Computed values

tetragonal Sc2MgGe2 in P4/mbm by r2SCAN → phonon cutoff energy 38 meV
Pt2Te3 in R-3m by PBEsol with spin–orbit coupling → phonon cutoff energy 23 meV
cubic ordered InAs0.25P0.75 in P-43m, p-type conduction by PBEsol on HSE06 bands with spin–orbit coupling → phonon cutoff energy 41 meV
trigonal LaMg2Sb2 in P-3m1 by PBEsol with spin–orbit coupling → phonon cutoff energy 31 meV